Simulation summary

Cu₃In in I4/mmm, No. 139; r2SCAN meta-GGA; resistivity ρ at 300 K 4.4 uOhm cm